| crystal | space group | case | theory | remark | migration energy in the (0 0 1) plane [eV] |
|---|---|---|---|---|---|
| bulk 2H-MoS2 | - | Sn_{i} migration, doubly positive | r²SCAN | r2SCAN's barrier changed by -0.30 eV from the smaller supercell to the larger, so it may not be converged in the cell's size | 1.38 |
| BN | P63/mmc | As migration by the interstitial mechanism, hexagonal, charge -1 | r²SCAN | - | 0.23 |